Simulation summary

In3Ag2Sr3 in Cmcm, #63 was studied in r²SCAN, where its Im ε_inter at ħω = 3 eV equals 6.9 and its Im ε_inter at ħω = 5 eV equals 4.3. AgRbSO4 in P31c, #159 was studied in r²SCAN, where its energy separation ΔE to the next valence band equals 0.00 eV. Within r2SCAN+rVV10, Fm-3m CaF2(111) on Pnma YCuS2(001) is found to have a work of separation of 0.360 J/m2, a shortest distance across the interface of 2.05 Å and an interface dipole Δ of -0.284 eV. Within r2SCAN+rVV10, C2H6KO6P in P21/c is found to have a NN H–O separation of 0.98 Å, a NN H–C separation of 1.09 Å, a NN C–O separation of 1.22 Å, a NN P–O separation of 1.50 Å and a NN K–O separation of 2.63 Å.